With DD-RSH-CAM, as a correction to r2SCAN, we obtain for the (100) surface of Ba(SeCN)2 in C2/c, No. 15 an E_vac − E_VBM (DD-RSH-CAM) of 7.67 eV and a surface electron affinity χ calculated with DD-RSH-CAM of 1.66 eV.